First-principles data

Experimentally, Ba2GeSb4S10 (tetragonal) has a density of 4.395 g/cm³ (calculated from X-ray cell). r²SCAN+rVV10 gives tetragonal Ba2GeSb4S10 (space group P42/mbc) a shear modulus G of 18.6 GPa, an elastic modulus of 45.1 GPa, a transverse contraction ratio of 0.21, a ρ of 4.36 g/cm³, a bulk modulus (K) of 26.1 GPa and a universal anisotropy of 0.05.